Simulation summary

[PBE+D3(BJ)] VCl3 (vanadium(III) chloride) (#148): unit cell volume (hexagonal axes) = 523.8 Å³, number of formula units Z = 6
[N12] MgGe2O5 (C2/c): conventional cell volume (Z = 4) = 353.9 Å³
[optB86b-vdW] rock-salt hafnium monocarbide (#225): conventional cell volume = 99.33 Å³, number of formula units Z = 4
[HSE06] intermetallic RePt8 (#139): cell volume (Z = 2) = 270.7 Å³
[revPBE+D3] Al2AsSb (#8): conventional cell volume = 420.7 Å³, number of atoms in the cell = 16, volume per atom = 26.30 Å³
[r2SCAN] zirconium aluminum nitride (Zr2AlN) (#12): unit cell volume = 131.3 Å³, number of atoms in the cell = 8, volume per atom = 16.42 Å³
[PBE] intermetallic Hf2Ag (#65): unit-cell volume (12 atoms) = 246.3 Å³
[PET-OMat-S (machine-learned potential)] CrMoCN (#164): unit cell volume (Z = 2) = 73.42 Å³
[r2SCAN+rVV10] cesium cerium actinium selenide (Cs4CeAc3Se8) (#166): cell volume V (hexagonal axes, Z = 3) = 1795 Å³
[r2SCAN+rVV10] LaCmO2Br2 (#99): cell volume = 123.6 Å³, number of atoms in the cell = 6
[r2SCAN+rVV10] GeTeSe4 (#14): unit cell volume = 748.1 Å³, number of formula units Z = 4
[HSE06] intermetallic PdAuAgCu (#99): unit-cell volume (Z = 1) = 62.01 Å³